compound; symmetry; system; method; remark; surface energy [J/m²]
silver mercury tin sulfide (Ag2HgSnS4); I-42m, tetragonal; (001) facet; DFT-r2SCAN; may be polar; 0.86
Sc4Zn3Al; R-3m; (11-20) surface, 11.7 Å film; HSE12; doubtful: it includes the strain energy of another functional's geometry; 1.51
WSTe(001); F-43m, cubic; 15.2 Å thin film; r2SCAN+SOC; doubtful: it includes the strain energy of another functional's geometry; 0.45
MnFe2B; Pnma; (021) surface; DFT-PBEsol; -; 3.38